r²SCAN gives Mg3Rh2AuIn3 (space group P-62m, no. 189) an E_above_hull of 58 meV atom⁻¹, a cohesive energy per atom of 3.40 eV atom⁻¹, a density of states at the Fermi level of 0.44 per eV per atom, a band-structure Sommerfeld coefficient γ_band of 9.27 mJ/(mol K²), a mass density of 8.38 g/cm^3 and a formation enthalpy with spin-orbit coupling of -0.450 eV atom⁻¹. r2SCAN+U+rVV10 predicts that RbZnFe2Br8 (space group C2/m, no. 12) has an E_above_hull of 109 meV atom⁻¹, a density of states at the Fermi level of 0.47 per eV per atom, a band-structure Sommerfeld coefficient γ_band of 13.2 mJ/(mol K²) and a mass density of 4.01 g/cm^3. r²SCAN predicts that Ca2Ir3InGa4 (space group P-4m2) has an E_above_hull of 74 meV atom⁻¹, a cohesive energy per atom of 4.49 eV atom⁻¹, a density of states at the Fermi level of 0.40 per eV per atom, a band-structure Sommerfeld coefficient γ_band of 9.5 mJ/(mol K²), a mass density of 9.20 g/cm^3 and a formation enthalpy with spin-orbit coupling of -0.548 eV atom⁻¹. r²SCAN predicts that CaSc3Ni8 (space group R3m, no. 160) has an E_above_hull of 20 meV atom⁻¹, a cohesive energy per atom of 4.66 eV atom⁻¹, a density of states at the Fermi level of 0.61 per eV per atom, a band-structure Sommerfeld coefficient γ_band of 17.3 mJ/(mol K²) and a mass density of 6.49 g/cm^3. r²SCAN gives Ni6ZnB3 (space group Cmc21) an E_above_hull of 83 meV atom⁻¹, a cohesive energy per atom of 5.00 eV atom⁻¹, a density of states at the Fermi level of 0.37 per eV per atom, a band-structure Sommerfeld coefficient γ_band of 8.6 mJ/(mol K²) and a mass density of 7.84 g/cm^3. r²SCAN predicts that ZrNiAuAl (space group P63mc, no. 186) has an E_above_hull of 35 meV atom⁻¹, a cohesive energy per atom of 4.97 eV atom⁻¹, a density of states at the Fermi level of 0.48 per eV per atom, a band-structure Sommerfeld coefficient γ_band of 4.52 mJ/(mol K²), a mass density of 9.45 g/cm^3 and a formation enthalpy with spin-orbit coupling of -0.663 eV atom⁻¹. r²SCAN predicts that BaSrCa2Au (space group P4/mmm, no. 123) has an E_above_hull of 38 meV atom⁻¹, a cohesive energy per atom of 2.64 eV atom⁻¹, a density of states at the Fermi level of 0.73 per eV per atom, a band-structure Sommerfeld coefficient γ_band of 8.60 mJ/(mol K²), a mass density of 3.82 g/cm^3 and a formation enthalpy with spin-orbit coupling of -0.365 eV atom⁻¹. r²SCAN gives CaAu10Al2 (space group Fmmm, no. 69) an E_above_hull of 11 meV atom⁻¹, a cohesive energy per atom of 3.70 eV atom⁻¹, a density of states at the Fermi level of 0.28 per eV per atom, a band-structure Sommerfeld coefficient γ_band of 8.6 mJ/(mol K²), a mass density of 14.03 g/cm^3 and a formation enthalpy with spin-orbit coupling of -0.361 eV atom⁻¹.